- monoclinic double perovskite Sr2CoWO6, calculated at 600 K: r2SCAN+U frequency below which heat is carried (50%) 60 cm-1, frequency below which heat is carried (90%) 366 cm-1
- Bi2NiPtO6 in R3, at 300 K: r2SCAN+U frequency below which heat is carried (50%) 40 cm-1, frequency below which heat is carried (90%) 79 cm-1
- YSb3O9 in P2_1/m, calculated at 300 K: DFT-r2SCAN frequency below which heat is carried (50%) 77 cm-1, frequency below which heat is carried (90%) 167 cm-1
- C14 TaCo2 in P63/mmc, at 300 K: DFT-r2SCAN frequency below which heat is carried (50%) 65 cm-1, frequency below which heat is carried (90%) 218 cm-1
- Ca3UO6 in R-3, calculated at 300 K: DFT-r2SCAN frequency below which heat is carried (50%) 55 cm-1, frequency below which heat is carried (90%) 172 cm-1
- LiGeTaO5 in P21/c, at 600 K: DFT-r2SCAN frequency below which heat is carried (50%) 64 cm-1, frequency below which heat is carried (90%) 186 cm-1
- Y2FeO5 in Pnma, at 300 K: r2SCAN+U frequency below which heat is carried (50%) 58 cm-1, frequency below which heat is carried (90%) 181 cm-1
- IrTaO4 in I4_1md, calculated at 300 K: DFT-r2SCAN frequency below which heat is carried (50%) 59 cm-1, frequency below which heat is carried (90%) 184 cm-1
- defect stannite ZnGa2Se4 in I-42m, at 600 K: DFT-r2SCAN frequency below which heat is carried (50%) 42 cm-1, frequency below which heat is carried (90%) 87 cm-1
- CaPo in Fm-3m, at 300 K: r2SCAN+rVV10 frequency below which heat is carried (50%) 45 cm-1, frequency below which heat is carried (90%) 67 cm-1
- CaCo(CO3)2 in R-3, at 600 K: r2SCAN+U frequency below which heat is carried (50%) 81 cm-1, frequency below which heat is carried (90%) 216 cm-1
- SrAl2Te4 in P4/nbm, calculated at 300 K: r2SCAN+rVV10 frequency below which heat is carried (50%) 37 cm-1, frequency below which heat is carried (90%) 301 cm-1
- Mg2Al2Se5 in P-3m1, calculated at 600 K: r2SCAN+rVV10 frequency below which heat is carried (50%) 63 cm-1, frequency below which heat is carried (90%) 119 cm-1
- Nd2O3 in Ia-3, at 600 K: DFT-r2SCAN frequency below which heat is carried (50%) 44 cm-1, frequency below which heat is carried (90%) 106 cm-1
- Nb5Ge3 in I4/mcm, calculated at 600 K: DFT-r2SCAN frequency below which heat is carried (50%) 88 cm-1, frequency below which heat is carried (90%) 193 cm-1
- Ir3Ge7 in Im-3m, at 300 K: DFT-r2SCAN frequency below which heat is carried (50%) 54 cm-1, frequency below which heat is carried (90%) 119 cm-1
- CdIn2GeN4 in I-42m, at 600 K: DFT-r2SCAN frequency below which heat is carried (50%) 61 cm-1, frequency below which heat is carried (90%) 133 cm-1
- Na5Ho4Si4O16F in I-4, calculated at 300 K: DFT-r2SCAN frequency below which heat is carried (50%) 51 cm-1, frequency below which heat is carried (90%) 201 cm-1
- La2SiO4(CN2) in P2_1/c, calculated at 300 K: DFT-r2SCAN frequency below which heat is carried (50%) 56 cm-1, frequency below which heat is carried (90%) 287 cm-1
- SrYAgTe2Se in Cmcm, calculated at 300 K: r2SCAN+rVV10 frequency below which heat is carried (50%) 33 cm-1, frequency below which heat is carried (90%) 98 cm-1
- AgCuF6 in P312, at 300 K: DFT-r2SCAN frequency below which heat is carried (50%) 66 cm-1, frequency below which heat is carried (90%) 126 cm-1
- BaCaAg2P2 in P-3m1, calculated at 300 K: DFT-r2SCAN frequency below which heat is carried (50%) 55 cm-1, frequency below which heat is carried (90%) 118 cm-1
- AgCuInGaTe4 in I-4, calculated at 300 K: r2SCAN+rVV10 frequency below which heat is carried (50%) 23 cm-1, frequency below which heat is carried (90%) 61 cm-1
- YAlSe3 in Pm, calculated at 300 K: r2SCAN+rVV10 frequency below which heat is carried (50%) 63 cm-1, frequency below which heat is carried (90%) 152 cm-1
- Te in R-3, at 300 K: r2SCAN+rVV10 frequency below which heat is carried (50%) 32 cm-1, frequency below which heat is carried (90%) 78 cm-1
- Cs3Fe2S4 in Pnma, calculated at 300 K: r2SCAN+rVV10 frequency below which heat is carried (50%) 40 cm-1, frequency below which heat is carried (90%) 167 cm-1
- Zr3Ni4Sb2As2 in I-42m, calculated at 300 K: DFT-r2SCAN frequency below which heat is carried (50%) 62 cm-1, frequency below which heat is carried (90%) 157 cm-1
- Sc3GaO6 in R-3, calculated at 600 K: DFT-r2SCAN frequency below which heat is carried (50%) 88 cm-1, frequency below which heat is carried (90%) 234 cm-1
- SrGaSbO in P6_3mc, calculated at 300 K: DFT-r2SCAN frequency below which heat is carried (50%) 54 cm-1, frequency below which heat is carried (90%) 107 cm-1
- Na2Mn3Cl8 in R-3m, calculated at 300 K: r2SCAN+U frequency below which heat is carried (50%) 41 cm-1, frequency below which heat is carried (90%) 118 cm-1
- Sr2Fe2O5 in Ima2, calculated at 300 K: r2SCAN+U frequency below which heat is carried (50%) 51 cm-1, frequency below which heat is carried (90%) 341 cm-1
- Cs2LiAl3F12 in R-3m, at 300 K: DFT-r2SCAN frequency below which heat is carried (50%) 129 cm-1, frequency below which heat is carried (90%) 528 cm-1